Computed values

Within GW (G₀W₀@r2SCAN), MgZn7O8 in Cm is found to have a renormalisation factor Z at the valence-band maximum of 0.76 and a quasiparticle weight at the conduction band minimum of 0.82.

Within GW (G₀W₀@r2SCAN), WSnCu$_{6}$S$_{8}$ in No. 216 is found to have a renormalisation factor Z at the valence-band maximum of 0.70 and a quasiparticle weight at the conduction band minimum of 0.75.

In$_{2}$CuAgS$_{4}$ in No. 82 was studied in GW (G₀W₀@r2SCAN), where its renormalisation factor Z at the valence-band maximum equals 0.68 and its quasiparticle weight at the conduction band minimum equals 0.77.

HgAg$_{2}$GeS$_{4}$ in No. 121 was studied in GW (G₀W₀@r2SCAN), where its renormalisation factor Z at the valence-band maximum equals 0.74 and its quasiparticle weight at the conduction band minimum equals 0.78.